With r2SCAN meta-GGA, we obtain for CuAu-ordered Ga2PAs (#115) a volume of the unit cell (4 atoms) of 85.99 Å³ and a volume per atom of 21.50 Å³.